Calculated properties

1. In3Ga2Al2As7 (I-4m2): DFT-r2SCAN cell volume 703.7 Å³, number of atoms in the cell 28
2. Mn9Pd2Pb (Imm2): DFT-PBE conventional cell volume (24 atoms) 343.4 Å³
3. YTiNbIr2 (I-4m2): MS-B86bl unit cell volume 197.3 Å³, number of formula units Z 2, volume per atom 19.73 Å³
4. ZrSn2GeSi2N8 (Pm): DFT (LDA) unit-cell volume (Z = 1) 189.9 Å³